DFT results

Crystal & Space group & Theory & Conventional cell volume [Å³] & Number of formula units Z \\
\hline
Mn$_8$Sn & I4/mmm, tetragonal & r2SCAN & 208.0 & 2 \\